Computed values

Q: What does r2SCAN+rVV10 give for IrGeAs (space group Pmn21)?
A: The DOS at the Fermi level is 0.022 per eV per atom.